According to r²SCAN+D3(BJ), SnPtS4 in P2/m has a unit cell volume of 124.7 Å³, a number of atoms in the cell of 6 and a volume per atom of 20.78 Å³.
At the r²SCAN+rVV10 level, BaCaCdP2 in Cmc21 shows a volume of the conventional unit cell of 524.4 Å³ and a number of formula units Z of 4.